Within MS-B86bl, La₃Ru₂Pb₃ (C2/m) is found to have a cell volume (Z = 2) of 429.1 Å³.
Within r²SCAN+rVV10, HfTeSe (P2₁/m) is found to have a cell volume (6 atoms) of 171.7 Å³.